Computed values

[DD-RSH-CAM] zinc beryllium telluride (ZnBeTe₂) (#31), V_{Te}, site 2a: 0 0.1 0.38 (remark: further charges may be stable): (2+/0) charge transition level above the VBM = 0.52 eV, (2+/0) charge transition level below the CBM = 2.35 eV, (0/2−) charge transition level above the VBM = 1.96 eV, (0/2−) charge transition level below the CBM = 0.91 eV
[HSE06] baddeleyite (zirconium dioxide), Ge_{Zr}–Sr_{Zr} complex: (2−/4−) charge transition level above the VBM = 4.23 eV, (2−/4−) charge transition level below the CBM = 0.97 eV
[HSE06] ordered Mg₀.₂₅Cd₀.₅Zn₀.₂₅O (#74), V_{Zn} (remark: further charges may be stable): (2+/2−) charge transition level above the VBM = 0.37 eV, (2+/2−) charge transition level below the CBM = 1.56 eV
[r²SCAN with HSE06 band edges] cubic ruthenium ditelluride, I_{Te}: (+/0) charge transition level above the VBM = 0.73 eV, (+/0) charge transition level below the CBM = 0.01 eV
[r²SCAN with HSE06 band edges] RhSbP (#14), V_{Rh} (remark: further charges may be stable): (0/−) charge transition level above the VBM = 0.37 eV, (0/−) charge transition level below the CBM = 0.36 eV
[HSE06] strontium lanthanum gallium oxide (Sr₂LaGaO₅) (#69), F_{O}, 8e Wyckoff site, (x, y, z) = (0.25, 0.25, 0): (+/−) charge transition level above the VBM = 4.12 eV, (+/−) charge transition level below the CBM = 0.87 eV
[r2SCAN] N-Si glass (42.9 at.% Si, balance N), Zr_{Si}, site-averaged (remark: the same calculation in HSE06 failed its lab check in oxides; a learned potential made the glass): (+/0) charge transition level above the VBM = -0.15 eV, (0/−) charge transition level above the VBM = 2.59 eV
[HSE06] CuIn₃P₂Te₂ (#115), In_{Cu} (remark: further charges may be stable): (2+/+) charge transition level above the VBM = 0.77 eV, (2+/+) charge transition level below the CBM = 0.03 eV, (+/0) charge transition level above the VBM = 0.80 eV, (+/0) charge transition level below the CBM = 0.00 eV
[r²SCAN+rVV10 with HSE06 band edges] Cd3BeTe4 (I-42m), Cd on Te's site: (−/2−) charge transition level above the VBM = 2.00 eV, (−/2−) charge transition level below the CBM = 0.06 eV
[HSE06] ordered Ga₀.₈Al₀.₂Sb (#160), C_{Sb}, site 3a: 0 0 0.85: (0/−) charge transition level above the VBM = 0.02 eV, (0/−) charge transition level below the CBM = 0.94 eV
[r²SCAN with HSE06 band edges] barium platinum oxide (Ba₅Pt₂O₉) (#150), K_{Ba}, crystallographic site 2d, x/a = 1/3, y/b = 2/3, z/c = 0.25 (remark: further charges may be stable): (0/−) charge transition level above the VBM = 0.84 eV, (0/−) charge transition level below the CBM = 2.83 eV
[HSE06] lanthanum copper antimonide (La₃Cu₃Sb₄) (#220), Mg_{Cu}: (+/0) charge transition level above the VBM = 0.54 eV, (+/0) charge transition level below the CBM = 0.00 eV
[HSE06] SrGa₂O₄ (strontium gallate) (#4), vanadium on the Ga site, site 2a: 0.22 0.67 0.72 (remark: further charges may be stable): (2+/+) charge transition level above the VBM = 2.14 eV, (2+/+) charge transition level below the CBM = 2.67 eV, (+/0) charge transition level above the VBM = 3.47 eV, (+/0) charge transition level below the CBM = 1.34 eV
[DD-RSH-CAM] GeAs₂O₄ (#14), Se_{As}, 4e Wyckoff site, (x, y, z) = (0.38, 0.14, -0.0): (+/−) charge transition level above the VBM = 2.50 eV, (+/−) charge transition level below the CBM = 2.49 eV, (−/3−) charge transition level above the VBM = 2.55 eV, (−/3−) charge transition level below the CBM = 2.45 eV
[r²SCAN with HSE06 band edges] ordered Hf₀.₇₅Zr₀.₂₅O₂ (#2), Al_{Zr}: (0/−) charge transition level above the VBM = 1.18 eV, (0/−) charge transition level below the CBM = 4.33 eV
[HSE06] magnesium beryllium oxide (MgBeO₂) (#33), Li_{Be} (remark: further charges may be stable): (+/0) charge transition level above the VBM = 0.89 eV, (+/0) charge transition level below the CBM = 5.67 eV, (0/−) charge transition level above the VBM = 1.14 eV, (0/−) charge transition level below the CBM = 5.41 eV
[r²SCAN with HSE06 band edges] ordered Ba₀.₅Sr₀.₅AgTeF (#99), Ni_{Ag}: (+/0) charge transition level above the VBM = 0.72 eV, (+/0) charge transition level below the CBM = 1.57 eV, (0/−) charge transition level above the VBM = 1.56 eV, (0/−) charge transition level below the CBM = 0.72 eV
[r²SCAN+rVV10 with HSE06 band edges] TaTe4I (P-1), O on I's site (remark: further charges may be stable): (+/−) charge transition level above the VBM = 0.09 eV, (+/−) charge transition level below the CBM = 0.59 eV
[r²SCAN with HSE06 band edges] high-temperature clinoenstatite (magnesium metasilicate) (#15), V_{Mg}, 4e Wyckoff site, (x, y, z) = (0, 0.74, 0.25): (−/2−) charge transition level above the VBM = 2.81 eV, (−/2−) charge transition level below the CBM = 3.77 eV
[DD-RSH-CAM] strontium vanadium nitride (Sr₂VN₃) (#15), Vac_{N}, at (0.22, 0.34, 0.37), Wyckoff 8f: (3+/2+) charge transition level above the VBM = 1.00 eV, (3+/2+) charge transition level below the CBM = 2.06 eV, (2+/+) charge transition level above the VBM = 1.17 eV, (2+/+) charge transition level below the CBM = 1.89 eV
[r²SCAN with HSE06 band edges] Zn4Se3S (R3m), interstitial S: (+/0) charge transition level above the VBM = 0.30 eV, (+/0) charge transition level below the CBM = 2.17 eV, (0/2−) charge transition level above the VBM = 2.29 eV, (0/2−) charge transition level below the CBM = 0.18 eV
[HSE06] Y6WO12 (R-3), Nb on W's site (remark: further charges may be stable): (+/−) charge transition level above the VBM = 0.73 eV, (+/−) charge transition level below the CBM = 3.80 eV
[r2SCAN] amorphous InGaZnO4, Nb on In's site, mean over sites (remark: the same calculation in HSE06 failed its lab check; a learned potential made the glass; only 1 of 6 sites gave a value): (2+/0) charge transition level above the VBM = 1.91 eV
[r²SCAN with HSE06 band edges] quartz-type gallium orthoarsenate, Cr_{Ga}: (3+/2+) charge transition level above the VBM = 0.26 eV, (3+/2+) charge transition level below the CBM = 5.14 eV, (2+/+) charge transition level above the VBM = 1.04 eV, (2+/+) charge transition level below the CBM = 4.37 eV, (+/0) charge transition level above the VBM = 3.06 eV, (+/0) charge transition level below the CBM = 2.35 eV